| Compound | Symmetry | Case | Theory | Remark | Result |
|---|---|---|---|---|---|
| quartz (silica) | P3_221 | germanium–sulfur defect pair (Ge_Si–S_O) | HSE06 | Ge_Si–S_O(+3) may not be converged; the host may rearrange around Ge_Si–S_O(+3) | μ_spin(q = +3) 1 Bohr magnetons |
| 2H-WS2 | P63/mmc | N on S's site next to Ta on W's site | HSE06 | - | μ_spin(q = 0) 0 Bohr magnetons; μ_spin(q = -1) 1 Bohr magnetons; μ_spin(q = -2) 0 Bohr magnetons |
| zinc selenide | - | nitrogen–hydrogen defect pair (N_Se–H_i) | HSE06 | - | μ_spin(q = 0) 0 Bohr magnetons |
| rutile SnO2 | P42/mnm | N on O's site next to Sb on Sn's site | HSE06 | N_O–Sb_Sn(+6) may not be converged; the host may rearrange around N_O–Sb_Sn(+6) | μ_spin(q = +6) 0 Bohr magnetons |
| 3C-SiC | F-43m | Al on Si's site | HSE06 | Al_Si(0) may not be converged | μ_spin(q = 0) 1 Bohr magnetons |
| silicon | - | zinc–zinc defect pair (Zn_Si–Zn_Si) | HSE06 | another spin is within 0.1 eV | μ_spin(q = 0) 2 Bohr magnetons |
| magnesium oxide | - | hydrogen interstitial | HSE06 | - | μ_spin(q = +1) 0 Bohr magnetons; μ_spin(q = -1) 0 Bohr magnetons |
| InGaZnO4 | P2/m | N on O's site next to interstitial F, an ordered alloy | HSE06 | N_O–F_i can rearrange into a lower defect | μ_spin(q = -1) 1 Bohr magnetons; μ_spin(q = -2) 0 Bohr magnetons |
| HZO | Pc | lanthanum–silicon defect pair (La_Hf–Si_Hf), ordered alloy | HSE06 | the host may rearrange around La_Hf–Si_Hf(+1) | μ_spin(q = +1) 2 Bohr magnetons |
| monoclinic HfO2 | P21/c | F on O's site next to interstitial N | HSE06 | F_O–N_i can rearrange into a lower defect | μ_spin(q = +4) 0 Bohr magnetons; μ_spin(q = +3) 1 Bohr magnetons; μ_spin(q = +2) 0 Bohr magnetons; μ_spin(q = 0) 0 Bohr magnetons |
| cubic diamond (carbon) | - | phosphorus–sulfur defect pair (P_C–S_C) | HSE06 | P_C–S_C(+3) may not be converged | μ_spin(q = +3) 0 Bohr magnetons |
| aluminum nitride | - | hafnium–vacancy defect pair (Hf_Al–V_Al) | HSE06 | another spin is within 0.1 eV | μ_spin(q = +2) 2 Bohr magnetons; μ_spin(q = +1) 3 Bohr magnetons |
| monoclinic zirconia | P2_1/c | carbon–hydrogen defect pair (C_O–H_i) | HSE06 | - | μ_spin(q = +3) 0 Bohr magnetons; μ_spin(q = +1) 0 Bohr magnetons; μ_spin(q = -1) 0 Bohr magnetons; μ_spin(q = -3) 0 Bohr magnetons |
| anatase (titanium dioxide) | - | magnesium–yttrium defect pair (Mg_Ti–Y_Ti) | HSE06 | the host may rearrange around Mg_Ti–Y_Ti(+1); a lower state of Mg_Ti–Y_Ti(+1) may be missing | μ_spin(q = +1) 2 Bohr magnetons |